Computed values

LiNbO3 (11−20)/CuZn (110) interface by r2SCAN+rVV10 with HSE06 band edges → Schottky barrier Φn 0.66 eV
Fm-3m Cu(110) on Aea2 Si2CN4(100) by r2SCAN+rVV10 with HSE06 band edges (remark: this method failed a lab check: a barrier's change between two metals on one substrate) → Schottky barrier Φn 3.03 eV, Schottky barrier Φp 2.74 eV
tetragonal MoSi2 (110) deposited on tetragonal ZnSiAs2 (110) by r2SCAN+rVV10 with HSE06 band edges (remark: this method failed a lab check: a barrier's change between two metals on one substrate) → Schottky barrier Φn 1.10 eV, Schottky barrier Φp 0.594 eV
NiAs on BP (001) by r2SCAN with HSE06 band edges (remark: this method failed a lab check: a barrier's change between two contacts on one III–V crystal; this method failed a lab check: a barrier's change between two nitrides or other such compounds on Si or Ge) → Schottky barrier Φn 1.37 eV, Schottky barrier Φp 0.57 eV
Fm-3m TiC(100) on P21/c Ba2TiO4(001) by r2SCAN+rVV10 with HSE06 band edges (remark: this method failed a lab check: a barrier's change between two metals on one substrate) → Schottky barrier Φn 3.18 eV, Schottky barrier Φp 2.59 eV
Co on GaP (001) by r2SCAN with HSE06 band edges (remark: this method failed a lab check: a barrier's change between two contacts on one III–V crystal; this method failed a lab check: a barrier's change between two nitrides or other such compounds on Si or Ge) → Schottky barrier Φn 1.25 eV, Schottky barrier Φp 0.98 eV
3C-Ag (100) deposited on cubic KMgF3 (100) by r2SCAN+rVV10 with HSE06 band edges (remark: this method failed a lab check: a barrier's change between two metals on one substrate) → Schottky barrier Φn 3.97 eV, Schottky barrier Φp 5.83 eV
ZrB2 on 3C-SiC (001) by r2SCAN with HSE06 band edges (remark: this method failed its lab check) → Schottky barrier Φn 0.52 eV, Schottky barrier Φp 1.70 eV
β-silicon nitride-type Si3N4 (0001)/Ni (111) interface by r2SCAN+rVV10 with HSE06 band edges → Schottky barrier Φn 3.93 eV
GaPO4 (01−12)/Ru (0001) interface by r2SCAN+rVV10 with HSE06 band edges → Schottky barrier Φn 2.09 eV
anti-ThCr2Si2-type Gd2BiO2 (001) deposited on mullite-type Bi2Al4O9 (001) by r2SCAN+rVV10 with HSE06 band edges (remark: this method failed a lab check: a barrier's change between two metals on one substrate; 4f levels left out) → Schottky barrier Φn 0.67 eV, Schottky barrier Φp 3.19 eV
Ni2P on Si (001) by r2SCAN with HSE06 band edges (remark: this method failed its lab check) → Schottky barrier Φn 0.58 eV, Schottky barrier Φp 0.54 eV
Ta5Si3 on Si (001), with interfacial Cl by r2SCAN with HSE06 band edges (remark: this method failed its lab check) → Schottky barrier Φn 0.56 eV, Schottky barrier Φp 0.56 eV
PtSi(110)/Si(111) interface with Y substituted for Pt, sheet concentration of 1.3×10¹⁴ atoms/cm² by r2SCAN (remark: another sort of site lies lower; a lone dopant may differ; an idealized interface; this method failed its lab check) → electron barrier height 0.25 eV, hole Schottky barrier height 0.52 eV
film of amorphous Si0.9Nb0.1O2.05 on 4H-SiC by r2SCAN with hybrid band edges (remark: a learned potential made the glass; this method failed a lab check: barrier for electrons) → conduction band offset (insulator relative to the semiconductor) 1.784 eV
Cmcm ZrSi(010) on P41212 SiO2(001) by r2SCAN+rVV10 with HSE06 band edges (remark: this method failed a lab check: a barrier's change between two metals on one substrate) → Schottky barrier Φn 3.19 eV, Schottky barrier Φp 4.37 eV
CsCl-type VTc (110) deposited on 2H delafossite AgAlO2 (10-10) by r2SCAN+rVV10 with HSE06 band edges (remark: this method failed a lab check: a barrier's change between two metals on one substrate) → Schottky barrier Φn 0.578 eV, Schottky barrier Φp 2.30 eV
NaCl-type InTe (100) deposited on tetragonal Ca4Sb2O (001) by r2SCAN+rVV10 with HSE06 band edges (remark: this method failed a lab check: a barrier's change between two metals on one substrate) → Schottky barrier Φn 0.78 eV, Schottky barrier Φp 0.58 eV
face-centered cubic Pt (110) deposited on bixbyite-type Pr2O3 (110) by r2SCAN+rVV10 with HSE06 band edges (remark: this method failed a lab check: a barrier's change between two metals on one substrate; 4f levels left out) → Schottky barrier Φn 2.15 eV, Schottky barrier Φp 2.89 eV
tetragonal Pt2Si (101) deposited on cubic HfO2 (111) by r2SCAN+rVV10 with HSE06 band edges (remark: this method failed a lab check: a barrier's change between two metals on one substrate) → Schottky barrier Φn 2.27 eV, Schottky barrier Φp 3.16 eV
film of amorphous Sc0.9Ta0.1O1.6 on 4H-SiC by r2SCAN with hybrid band edges (remark: a learned potential made the glass; this method failed a lab check: barrier for electrons) → conduction band offset (insulator relative to the semiconductor) 0.425 eV
orthorhombic PtGe (001) deposited on tetragonal SrTiN2 (001) by r2SCAN+rVV10 with HSE06 band edges (remark: this method failed a lab check: a barrier's change between two metals on one substrate) → Schottky barrier Φn 0.24 eV, Schottky barrier Φp 1.67 eV
P6/mmm YbSi2(10-11) on Immm K2PtS2(011) by r2SCAN+rVV10 with HSE06 band edges (remark: this method failed a lab check: a barrier's change between two metals on one substrate) → Schottky barrier Φn 1.15 eV, Schottky barrier Φp 1.25 eV
hexagonal La (0001) deposited on monoclinic YTaO4 (001) by r2SCAN+rVV10 with HSE06 band edges (remark: this method failed a lab check: a barrier's change between two metals on one substrate) → Schottky barrier Φn 0.625 eV, Schottky barrier Φp 5.01 eV
body-centered cubic Nb (110) deposited on trigonal Ge2Sb2Te5 (0001) by r2SCAN+rVV10 with HSE06 band edges (remark: this method failed a lab check: a barrier's change between two metals on one substrate) → Schottky barrier Φn -0.09 eV, Schottky barrier Φp 0.43 eV
CoSi2 on GaP (001) by r2SCAN with HSE06 band edges (remark: this method failed a lab check: a barrier's change between two contacts on one III–V crystal; this method failed a lab check: a barrier's change between two nitrides or other such compounds on Si or Ge) → Schottky barrier Φn 1.32 eV, Schottky barrier Φp 0.917 eV
AuCu3 on CdSe (0001) by r2SCAN with HSE06 band edges (remark: this method failed its lab check) → Schottky barrier Φn 0.11 eV, Schottky barrier Φp 1.31 eV
bct In (101) deposited on cubic CuI (111)B, coincidence cell 3 by r2SCAN+rVV10 with HSE06 band edges (remark: this method failed a lab check: a barrier's change between two metals on one substrate) → Schottky barrier Φn 1.78 eV, Schottky barrier Φp 0.776 eV
Pm-3n V3Sn(110) on F-43m BeS(110) by r2SCAN+rVV10 with HSE06 band edges (remark: this method failed a lab check: a barrier's change between two metals on one substrate) → Schottky barrier Φn 1.13 eV, Schottky barrier Φp 2.95 eV
AuCu3 on H-terminated diamond(110) by r2SCAN with HSE06 band edges (remark: this method failed its lab check) → Schottky barrier Φn 4.89 eV, Schottky barrier Φp 0.40 eV
tetragonal Zr5Te4 (100) deposited on cubic CdSe (110) by r2SCAN+rVV10 with HSE06 band edges (remark: this method failed a lab check: a barrier's change between two metals on one substrate) → Schottky barrier Φn -0.396 eV, Schottky barrier Φp 1.79 eV
Pnma Cr3C2(001) on Fm-3m CaO(100) by r2SCAN+rVV10 with HSE06 band edges (remark: this method failed a lab check: a barrier's change between two metals on one substrate) → Schottky barrier Φn 1.54 eV, Schottky barrier Φp 3.78 eV